formula & space group & functional & result \\
\hline
Lu₂NiO₅ & P4₂/mbc & r2SCAN+U & volume of the unit cell (Z = 4) 385.3 Å³ \\
Rb₂CsRhF₆ & Fm3̄m & r2SCAN & volume of the unit cell 832.6 Å³; number of atoms in the cell 40 \\